Q: What does r2SCAN + SOC give for holes in 2H-tin(IV) sulfide?
A: The Seebeck coefficient S at T = 900 K and doping concentration 1e+18 cm⁻³ is 843 uV/K, the Seebeck coefficient S at T = 900 K and doping concentration 1e+19 cm⁻³ is 645 uV/K, the Seebeck coefficient S at T = 900 K and doping concentration 1e+20 cm⁻³ is 448 uV/K and the Seebeck coefficient S at T = 900 K and doping concentration 1e+21 cm⁻³ is 259 uV/K.

Task: estimate the r²SCAN result for La2SrZn9 (space group R-3m).
Answer: enthalpy of formation -0.28 eV per atom

Task: estimate the PBEsol result for Ca2La2CuAgP4 (space group Cm) (remark: without LO-TO splitting).
Answer: highest phonon wavenumber at q = 0 (without LO–TO splitting) 296 cm⁻¹

Task: estimate the r2SCAN+U result for Co3F5O (space group Cm).
Answer: Curie temp. 146 K, mean-field estimate of the ordering temperature 349 K, TCW -298 K and magnon bandwidth W 73 meV

Task: estimate the r2SCAN+rVV10 result for Bi(01-12) grown on LiRhO2(10-14) (remark: this method failed a lab check: work of separation).
Answer: ideal work of separation 0.99 J m⁻²

Q: What does r2SCAN+rVV10 give for ML ZrSe2 on a Ni(100) electrode?
A: The unrelaxed work of separation W_sep is 1.459 J m⁻², the height of the monolayer above the substrate surface is 2.069 angstrom, the contact work function is 5.109 eV and the change in E_vac after adding the 2D layer is -0.061 eV.

Q: What does HSE06 + SOC give for electrons in AsAuNa2 (space group Cmcm)?
A: The Seebeck coefficient S at room temperature and doping concentration 1e+18 cm⁻³ is -390 uV/K, the Seebeck coefficient S at room temperature and doping concentration 1e+19 cm⁻³ is -202 uV/K and the Seebeck coefficient S at room temperature and doping concentration 1e+20 cm⁻³ is -66 uV/K.

Q: What does r2SCAN + SOC give for H7LaMg2 (space group P4_12_12)?
A: The valence-band spin-splitting energy is 43 meV and the conduction-band spin splitting is 10 meV.

Task: estimate the r2SCAN+rVV10 shifted to the HSE06 gap result for Br9O4Pb8Tl (space group P4/n).
Answer: absorption threshold for vertical transitions at α = 1 μm⁻¹ 3.87 eV, calculated absorption onset relative to the band gap 0.17 eV, absorption threshold for vertical transitions at α = 10 μm⁻¹ 4.09 eV, α_direct at λ = 589 nm 0.00 per μm and ideal solar cell efficiency η (thickness L = 0.5 μm, direct absorption) 0.3 %

Task: estimate the BEEF-vdW result for a neutral Y vacancy (site 2 of 3) in La3Y5S8 (space group R-3m) (32-atom cell).
Answer: density of states within about 0.4 eV of the Fermi energy 0.480 states/eV per atom

Task: estimate the r²SCAN result for VIr (space group Cmmm).
Answer: DOS at EF 0.35 per eV per atom

Q: What does r²SCAN give for Ga2PtY5 (space group I4/mcm)?
A: The 450 nm reflectance is 41 %, the 550 nm reflectance is 54 %, the 633 nm reflectance is 58 % and the 650 nm reflectance is 59 %.

Task: estimate the r²SCAN result for the (100) surface plane of Co5Fe11 (space group P4/mmm).
Answer: γ_surf 2.84 J m⁻²

Q: What does r²SCAN give for Au3Bi (space group R-3m)?
A: The 450 nm reflectance is 56 %, the 550 nm reflectance is 60 %, the 633 nm reflectance is 63 % and the 650 nm reflectance is 62 %.

Q: What does r2SCAN+rVV10 give for SnO(001) grown on SnS(100)?
A: The ideal work of separation is 0.32 J m⁻², the shortest interfacial contact distance is 3.78 angstrom and the interfacial dipole is 0.03 eV.

Task: estimate the r²SCAN result for Hf5Co3 (space group P63/mcm).
Answer: spin polarization P at the Fermi energy 1 %

Q: What does r2SCAN+rVV10 give for BaO10 (space group P4/mcc)?
A: The ab-plane effective electron mass is 3.0 m0 and the me* along c is 4.0 m0.

Q: What does r²SCAN give for CuNiSn (space group P4_2/mmc)?
A: The reflection dip wavelength λ_dip is 580 nm and the reflectivity at the dip is 42 %.

Task: estimate the PBEsol result for CdTe2Zn (space group Amm2).
Answer: V/N 26.8 Å^3/atom

Q: What does r²SCAN give for Zr2Mo3Si4 (space group P21/c)?
A: The worst-axis ρ0λ is 21.3 ×10⁻¹⁶ Ω m².

Task: estimate the r2SCAN+rVV10 result for RbAgAuBr6 (space group P1).
Answer: principal EFG component Vzz at the Rb site -3.74 ×10²¹ V/m², rubidium electric field gradient (EFG) asymmetry parameter 0.30, magnitude of the Rb quadrupole coupling constant 12.1 MHz and highest ν_NQR(Rb) 6.12 MHz

Q: What does r2SCAN+rVV10 give for BiS2 (space group C2/m)?
A: The Pugh ratio (K/G) is 2.13, the longitudinal speed of sound is 2.71 km/s, the transverse wave speed cT is 1.46 km/s, the mean acoustic wave velocity is 1.63 km/s, the T_Debye is 162 K and the minimum lattice thermal conductivity is 0.35 W/(m·K).

Q: What does r²SCAN give for the (010) surface plane of Be2GeN2 (space group Cmc2_1)?
A: The γ_surf is 1.56 J m⁻².

Task: estimate the r2SCAN+rVV10 result for Hg3CdBr8 (space group R-3m).
Answer: enthalpy of formation -0.65 eV per atom

Task: estimate the r²SCAN result for HNaP (space group P1).
Answer: electron effective mass for density of states calculations 0.74 m0, effective density of states for electrons at room temperature 1.6e+19 cm^-3, E_CB2 − E_CB1 0.77 eV, hole eff. mass 2.4 m0, hole DOS effective mass 4.2 m0 and valence band effective density of states Nv at room temperature 2.1e+20 cm^-3

Task: estimate the r2SCAN+rVV10 result for C18H16ClN2OP (space group P-1).
Answer: principal EFG component Vzz at the Cl site 34.9 ×10²¹ V/m², chlorine electric field gradient (EFG) asymmetry parameter 0.07, magnitude of the Cl quadrupole coupling constant 68.9 MHz and highest ν_NQR(Cl) 34.5 MHz

Q: What does PBEsol give for Ge2Pd2Y (space group I4/mmm)?
A: The min. optical phonon freq. at Γ (imag. as negative) is 80.10 cm⁻¹.

Q: What does r2SCAN+U give for BiCo3O8 (space group C2/m)?
A: The number of electrons in occupied 2p states per O atom is 4.8 and the barycentre of the filled part of the O 2p band referenced to the valence band edge Ev is -2.96 eV.

Task: estimate the PBEsol result for zinc-blende mercuric selenide.
Answer: calculated highest occupied to lowest unoccupied eigenvalue gap 0.000 eV

Task: estimate the r²SCAN result for the (0001) surface plane of MnPdSi (space group P-62m) (Pd3Si2-terminated, with Mn3Si beneath).
Answer: work function Φ 4.82 eV

Task: estimate the r2SCAN+rVV10 result for carbon (space group Immm).
Answer: E above hull 426 meV/atom, atomization energy per atom 7.28 eV per atom and ρ_calc 1.95 g/cm3
Measurements on it find a density of 2.25 g/cm³ (3D-polymerized body-centred orthorhombic, phase C, polycrystal, quenched from 13 GPa, 670 K, direct density measurement). Measurements on C (phase not stated) find a cohesive energy of 171.3 kcal/mol.

Task: estimate the r²SCAN result for Ca2LaO6Sb (space group Pc).
Answer: number of electrons in occupied 5d states per La atom 1.2, barycentre of the filled part of the La 5d band referenced to the valence band edge Ev -2.06 eV, number of electrons in occupied 4f states per La atom 0.2, barycentre of the filled part of the La 4f band referenced to the valence band edge Ev -1.24 eV, number of electrons in occupied 5s states per Sb atom 0.7 and barycentre of the filled part of the Sb 5s band referenced to the valence band edge Ev -6.99 eV